| compound | space group | functional | result |
|---|---|---|---|
| Pd2F5 | P-1 | r2SCAN meta-GGA | volume of the conventional unit cell 186.2 Å³; number of atoms in the cell 14 |
| GaIn6P2As5 | R3m | r2SCAN meta-GGA | cell volume V (hexagonal axes, 42 atoms) 1129 Å³; volume per atom 26.88 Å³ |
| lanthanum manganese aluminum oxide La2MnAlO6 | P4/mmm | DFT (PBEsol) | volume of the unit cell (10 atoms) 110.2 Å³ |
| magnesium zinc sodium fluoride MgZnNa2F6 | Fm-3m | PET-MAD-S 1.6 (machine-learned potential) | unit cell volume 485.7 Å³; number of formula units Z 4 |
| niobium monocarbide | Cmcm | HSE06 hybrid DFT | unit cell volume 97.40 Å³; number of formula units Z 4; volume per atom 12.17 Å³ |
| ScAgSn | P-6m2 | optB88-vdW | unit cell volume 63.11 Å³; number of atoms in the cell 3 |
| strontium thallium tantalum oxide Sr2TlTaO6 | Fm-3m | r2SCAN-L | unit cell volume 579.8 Å³; number of formula units Z 4; volume per atom 14.50 Å³ |
| lithium arsenide | Fm-3m | PBEsol0 | cell volume V (Z = 4) 221.0 Å³; volume per atom 13.81 Å³ |
| intermetallic Mg2ScAg | P4/mmm | SevenNet-l3i5 (machine-learned potential) | volume of the unit cell (Z = 1) 84.42 Å³ |
| MnP-type palladium monosilicide | - | DFT-LDA | unit-cell volume (Z = 4) 114.4 Å³; volume per atom 14.30 Å³ |
| ordered Ba0.8Sr0.2Zn | P4/mmm | r2SCAN meta-GGA | unit cell volume (10 atoms) 330.0 Å³ |
| gallium plutonium fluoride GaPuF6 | R-3m | r2SCAN meta-GGA | unit-cell volume (hexagonal axes, 24 atoms) 435.8 Å³ |